r2SCAN meta-GGA run on CaCu₂GeTe₄ (#121) finished: density = 5.129 g/cm³, mean distance to the nearest neighbour = 2.672 Å, lattice constant a = 6.519 Å, lattice constant c = 11.43 Å, mean distance from the Ca site to its 4 nearest neighbours = 3.056 Å
HSE06 hybrid DFT run on GeₓTi₁₋ₓO₂ (x = 0.238) (#136), substitutionally disordered alloy finished: computed band gap = 3.40 eV
r2SCAN meta-GGA run on Fe₄ZrSc (#216) finished: bulk modulus = 131 GPa
r2SCAN meta-GGA run on (120) ZnCu₂GeSe₂S₂ surface (#31) finished: surface energy = 0.28 J/m²
r2SCAN+rVV10 with HSE06 band edges run on BaB₂Se₄ (#9), K substituting for Ba (K_Ba) (remark: further charges may be stable) finished: unpaired electrons (charge 0) = 1, unpaired electrons (charge -1) = 0.00
r2SCAN meta-GGA run on Au8In2Sn (Immm) finished: states at the Fermi level = 0.28 per eV per atom
r2SCAN shifted to the HSE06 gap run on LaPaGe2O8 (I-4m2) finished: refractive index at 589 nm (across c) = 1.96, refractive index at 589 nm (along c) = 2.04
r2SCAN with spin–orbit coupling run on LaSrI₄ (#15) (remark: The undoped crystal's own electrons and holes change the coefficient by 10 μV/K or more up to 10²⁰ per cm³ at 300 K, up to 10²⁰ at 600 K and up to 10²⁰ at 900 K, and the second set's often at heavier doping and lower temperature too. Those values hang on the overlap, and on giving electrons and holes the same relaxation time. r2SCAN can close a real gap) finished: undoped carriers of each sign (300 K) = 6.2e+19 per cm³, undoped carriers of each sign (600 K) = 1e+20 per cm³, undoped carriers of each sign (900 K) = 1.6e+20 per cm³
r2SCAN+rVV10 run on CuNdTe₂ (#14) (remark: 4f moments left out) finished: magnetic moment = 0.00 μB per atom
r2SCAN with HSE06 band edges run on chalcopyrite CdGeP2 (I-42d), P on Ge's site, in the growth that favours it most finished: formation energy with Fermi level at valence band top (charge +1) = 0.00 eV, formation energy with Fermi level at valence band top (charge 0) = 1.46 eV, formation energy with Fermi level at valence band top (charge -1) = 2.95 eV
r2SCAN+rVV10 run on PbSb2Po4 (R-3m) finished: layer electron affinity = 4.29 eV, layer thickness between outermost nuclei = 11.54 Å, layer strain when freed = -1.0 %, layer spacing in the crystal = 14.09 Å, shortest contact between layers = 3.70 Å
r2SCAN meta-GGA run on Ca₄AsTe₂Cl (#139), on the lattice of Ca4SbTe2Cl finished: lowest optical phonon at the zone centre (negative if imaginary) = 19.57 cm⁻¹, mean electronic relative permittivity = 5.464, long-wavelength refractive index (mean over directions) = 2.337
MACE-MPA-0 (machine-learned potential) run on InAuSn (I4/mmm) (remark: without LO-TO splitting) finished: highest zone-center phonon = 138 cm⁻¹
LDA+U run on CoCu₂I₄ (#42) finished: largest spin moment on one atom = 2.408 μB
r2SCAN with HSE06 band edges run on terbium contact to AlGaAs₂(001) (remark: this method failed a lab check: a barrier's change between two contacts on one III–V crystal; this method failed a lab check: a barrier's change between two nitrides or other such compounds on Si or Ge; 4f levels left out) finished: hole barrier = 1.46 eV
r2SCAN meta-GGA run on SnBaTeO₆ (#149) finished: energy above hull = 0.0 meV/atom, cohesive energy = 4.69 eV/atom, density = 5.56 g/cm³, formation energy with spin-orbit coupling = -1.944 eV/atom
SevenNet-0 (machine-learned potential) run on GaV₂C (#194), +3% biaxial strain in the (0001) plane, other dimensions held (remark: without LO-TO splitting) finished: highest zone-center phonon = 504 cm⁻¹
HSE06 with spin–orbit coupling run on FeB-type HfSi finished: undoped conductivity over relaxation time (300 K) = 100 ×10¹⁸ per Ω m s, undoped conductivity over relaxation time (600 K) = 110 ×10¹⁸ per Ω m s, undoped conductivity over relaxation time (900 K) = 120 ×10¹⁸ per Ω m s
r2SCAN meta-GGA run on AgYO₂ (#194), at 300 K finished: median free path (heat carriers) = 94 nm, median speed (heat carriers) = 3.1 km/s, median lifetime (heat carriers) = 26 ps
r2SCAN meta-GGA run on Ga₂IrNi₃ (#10) finished: magnetisation = 0.070 T, spin polarisation at Fermi level = -3 %
rVV10 run on CuAg7S4 (Cm) (remark: doubtful) finished: mean distance from Cu to its 6 nearest neighbours = 2.579 Å
r2SCAN with spin–orbit coupling run on Ti₂ZrTe₄ (#12) finished: orbital moments (spins along [0.09 0 1], Ti) = -0.009 μB, orbital moments (spins along b, Zr) = -0.009 μB, orbital moments (spins along b, Ti) = -0.020 μB
r2SCAN meta-GGA run on TiO₂ (#60) finished: shear modulus = 108 GPa, Young's modulus = 279 GPa; vs measured: TiO2 (phase not stated): shear modulus = 110 GPa (typical, dense ceramic), Young's modulus = 282 GPa (bulk)
r2SCAN+rVV10 run on hafnium digermanide (010)/strontium pyroborate (001) junction (remark: this method failed a lab check: work of separation) finished: work of separation = 1.13 J/m²
r2SCAN meta-GGA run on Sc2PTe (R3m) finished: formation energy = -1.54 eV per atom
the study of adsorption in HSE06+D4 (starting from r2SCAN's structures) run on (001) ThCr2Si2-type Rh₂SrAs₂ surface finished: adsorption energy of H by HSE06+D4 = 0.45 eV, adsorption energy of CO by HSE06+D4 = -0.65 eV, adsorption energy of H less that of CO by HSE06+D4 = 1.09 eV
r2SCAN with spin–orbit coupling run on GePO₄F (#62) finished: valence spin splitting = 0.00 meV, valence spin splitting coefficient α = 0.00 eV Å, conduction spin splitting = 0.00 meV, conduction spin splitting coefficient α = 0.00 eV Å
r2SCAN with spin–orbit coupling run on TaCuO₃ (#62), hole transport (remark: The undoped crystal's own electrons and holes change the coefficient by 10 μV/K or more up to 10¹⁸ per cm³ at 600 K and up to 10²⁰ at 900 K, and the second set's often at heavier doping and lower temperature too. Those values, of which some even have their sign reversed, hang on the gap, and on giving electrons and holes the same relaxation time. r2SCAN usually makes a gap too narrow. HSE06 gives these bands a gap of 2.03 eV; The holes are so heavy that they may hop rather than move in bands, which the calculation assumes) finished: Seebeck coefficient at 300 K (doping 1e+18 per cm³) = 793 μV/K, Seebeck coefficient at 300 K (doping 1e+19 per cm³) = 595 μV/K, Seebeck coefficient at 300 K (doping 1e+20 per cm³) = 397 μV/K, Seebeck coefficient at 300 K (doping 1e+21 per cm³) = 203 μV/K
r2SCAN meta-GGA run on Y6Ge2AsS3 (C2/m) finished: elastic constant (C44) = 74.6 GPa, elastic constant (C55) = 47.5 GPa, elastic constant (C66) = 47.5 GPa, elastic constant (C15) = 14.2 GPa, elastic constant (C25) = -6.0 GPa, elastic constant (C35) = -4.4 GPa
r2SCAN+U run on NpCsI₆ (#166) finished: nearest neighbours (Np–I) = 2.99 Å, nearest neighbours (Cs–I) = 4.05 Å
r2SCAN with spin–orbit coupling run on CoTaSi (#62) (remark: The undoped crystal's own electrons and holes change the coefficient by 10 μV/K or more up to 10²¹ per cm³ at 300 K, up to 10²¹ at 600 K and up to 10²¹ at 900 K, and the second set's often at heavier doping and lower temperature too. Those values, of which some even have their sign reversed, hang on the overlap, and on giving electrons and holes the same relaxation time. HSE06 gives these bands no gap) finished: undoped Seebeck coefficient (c, 300 K) = 2 μV/K, undoped Seebeck coefficient (c, 600 K) = -4 μV/K, undoped Seebeck coefficient (c, 900 K) = -5 μV/K
DFT (PBEsol) run on MnSn2 (I4/mcm) finished: lattice constant a = 6.511 Å, lattice constant c = 5.327 Å; vs measured: a = 6.66, c = 5.44 Å (CuAl2 type, X-ray diffraction)